{"compound": "Ca3Pd7Au2", "space_group": "R-3m", "method": "r2SCAN", "optical absorption per unit volume of a small spherical particle in water between 400 and 700 nm [μm²/μm³]": 20, "optical absorption per unit volume of a small spherical particle in water between 700 and 1350 nm [μm²/μm³]": 4.2}
{"compound": "Ca2MgPtAl3Ge2", "space_group": "Amm2", "method": "r2SCAN", "optical absorption per unit volume of a small spherical particle in water between 400 and 700 nm [μm²/μm³]": 12, "optical absorption per unit volume of a small spherical particle in water between 700 and 1350 nm [μm²/μm³]": 3.8}
{"compound": "YSc2Pd2", "space_group": "P4/mbm", "method": "r2SCAN", "optical absorption per unit volume of a small spherical particle in water between 400 and 700 nm [μm²/μm³]": 23, "optical absorption per unit volume of a small spherical particle in water between 700 and 1350 nm [μm²/μm³]": 5.6}
{"compound": "Zr10Ga3Sb3", "space_group": "P-62m", "method": "r2SCAN", "optical absorption per unit volume of a small spherical particle in water between 400 and 700 nm [μm²/μm³]": 16, "optical absorption per unit volume of a small spherical particle in water between 700 and 1350 nm [μm²/μm³]": 4.7}
{"compound": "SrNb4O6", "space_group": "P4/mmm", "method": "r2SCAN", "optical absorption per unit volume of a small spherical particle in water between 400 and 700 nm [μm²/μm³]": 17, "optical absorption per unit volume of a small spherical particle in water between 700 and 1350 nm [μm²/μm³]": 6.3}
{"compound": "LaNiRhGaSb", "space_group": "P4/nmm", "method": "r2SCAN", "optical absorption per unit volume of a small spherical particle in water between 400 and 700 nm [μm²/μm³]": 19, "optical absorption per unit volume of a small spherical particle in water between 700 and 1350 nm [μm²/μm³]": 6.8}
{"compound": "MgAg6Al2", "space_group": "P42/mnm", "method": "r2SCAN", "optical absorption per unit volume of a small spherical particle in water between 400 and 700 nm [μm²/μm³]": 17, "optical absorption per unit volume of a small spherical particle in water between 700 and 1350 nm [μm²/μm³]": 3.6}
{"compound": "Sr2LaTe3", "space_group": "P-3m1", "method": "r2SCAN+rVV10", "optical absorption per unit volume of a small spherical particle in water between 400 and 700 nm [μm²/μm³]": 4.2, "optical absorption per unit volume of a small spherical particle in water between 700 and 1350 nm [μm²/μm³]": 15}
{"compound": "NiPd2Cu", "space_group": "Fm-3m", "method": "r2SCAN", "optical absorption per unit volume of a small spherical particle in water between 400 and 700 nm [μm²/μm³]": 17, "optical absorption per unit volume of a small spherical particle in water between 700 and 1350 nm [μm²/μm³]": 3.3}
{"compound": "Ca2LaNi6Zn9", "space_group": "P6/mmm", "method": "r2SCAN", "optical absorption per unit volume of a small spherical particle in water between 400 and 700 nm [μm²/μm³]": 20, "optical absorption per unit volume of a small spherical particle in water between 700 and 1350 nm [μm²/μm³]": 5.7}
{"compound": "BaMg2In4Al", "space_group": "R-3m", "method": "r2SCAN", "optical absorption per unit volume of a small spherical particle in water between 400 and 700 nm [μm²/μm³]": 9.8, "optical absorption per unit volume of a small spherical particle in water between 700 and 1350 nm [μm²/μm³]": 2.3}
{"compound": "Cu12Ge3Si", "space_group": "P4/mmm", "method": "r2SCAN", "optical absorption per unit volume of a small spherical particle in water between 400 and 700 nm [μm²/μm³]": 27, "optical absorption per unit volume of a small spherical particle in water between 700 and 1350 nm [μm²/μm³]": 1.8}
{"compound": "YNi2Al", "space_group": "P63/mmc", "method": "r2SCAN", "optical absorption per unit volume of a small spherical particle in water between 400 and 700 nm [μm²/μm³]": 23, "optical absorption per unit volume of a small spherical particle in water between 700 and 1350 nm [μm²/μm³]": 6.4}
{"compound": "YIr2Al4", "space_group": "Pnma", "method": "r2SCAN", "optical absorption per unit volume of a small spherical particle in water between 400 and 700 nm [μm²/μm³]": 20, "optical absorption per unit volume of a small spherical particle in water between 700 and 1350 nm [μm²/μm³]": 4.7}
{"compound": "NiAgBi2", "space_group": "P-3m1", "method": "r2SCAN", "optical absorption per unit volume of a small spherical particle in water between 400 and 700 nm [μm²/μm³]": 13, "optical absorption per unit volume of a small spherical particle in water between 700 and 1350 nm [μm²/μm³]": 3.5}
{"compound": "Mo2TeSe3", "space_group": "Pm", "method": "r2SCAN+rVV10", "optical absorption per unit volume of a small spherical particle in water between 400 and 700 nm [μm²/μm³]": 6.8, "optical absorption per unit volume of a small spherical particle in water between 700 and 1350 nm [μm²/μm³]": 3.9}
{"compound": "MnPd7As2", "space_group": "I4/mmm", "method": "r2SCAN", "optical absorption per unit volume of a small spherical particle in water between 400 and 700 nm [μm²/μm³]": 17, "optical absorption per unit volume of a small spherical particle in water between 700 and 1350 nm [μm²/μm³]": 5.5}
{"compound": "Y3Mg3Ir2Al", "space_group": "P-62m", "method": "r2SCAN", "optical absorption per unit volume of a small spherical particle in water between 400 and 700 nm [μm²/μm³]": 15, "optical absorption per unit volume of a small spherical particle in water between 700 and 1350 nm [μm²/μm³]": 5.3}
{"compound": "Mg3Pd7P4", "space_group": "C2/m", "method": "r2SCAN", "optical absorption per unit volume of a small spherical particle in water between 400 and 700 nm [μm²/μm³]": 20, "optical absorption per unit volume of a small spherical particle in water between 700 and 1350 nm [μm²/μm³]": 6.7}
{"compound": "BaCuAuGe2", "space_group": "I-4m2", "method": "r2SCAN", "optical absorption per unit volume of a small spherical particle in water between 400 and 700 nm [μm²/μm³]": 16, "optical absorption per unit volume of a small spherical particle in water between 700 and 1350 nm [μm²/μm³]": 10}
{"compound": "Sr2CaInN", "space_group": "P4/mmm", "method": "r2SCAN+rVV10", "optical absorption per unit volume of a small spherical particle in water between 400 and 700 nm [μm²/μm³]": 16, "optical absorption per unit volume of a small spherical particle in water between 700 and 1350 nm [μm²/μm³]": 11}
{"compound": "Pd2VAl", "space_group": "P4/mmm", "method": "r2SCAN", "optical absorption per unit volume of a small spherical particle in water between 400 and 700 nm [μm²/μm³]": 15, "optical absorption per unit volume of a small spherical particle in water between 700 and 1350 nm [μm²/μm³]": 5.0}
{"compound": "FeNi9Al2", "space_group": "P4/mmm", "method": "r2SCAN", "optical absorption per unit volume of a small spherical particle in water between 400 and 700 nm [μm²/μm³]": 14, "optical absorption per unit volume of a small spherical particle in water between 700 and 1350 nm [μm²/μm³]": 3.1}
{"compound": "Zr2CrPt", "space_group": "P4/mmm", "method": "r2SCAN", "optical absorption per unit volume of a small spherical particle in water between 400 and 700 nm [μm²/μm³]": 13, "optical absorption per unit volume of a small spherical particle in water between 700 and 1350 nm [μm²/μm³]": 4.8}